Simulation summary

orthorhombic ZnBeTe₂ (Pmn2₁)
functional: r2SCAN+rVV10
rms displacement along one axis at 298 K (Zn): 0.114 Å
rms displacement along one axis at 298 K (Be): 0.109 Å
rms displacement along one axis at 298 K (Te): 0.095 Å